With r2SCAN+rVV10, we obtain for Ba2YGaTe5 (space group Cmc21) a heat capacity at 50 K and constant volume of 122.4 J/(mol K), a heat capacity at 100 K and constant volume of 185.4 J/(mol K), a heat capacity at 200 K and constant volume of 213.3 J/(mol K), a heat capacity at 298 K and constant volume of 219.6 J/(mol K), a heat capacity at 600 K and constant volume of 223.2 J/(mol K) and a heat capacity at 1000 K and constant volume of 224.1 J/(mol K).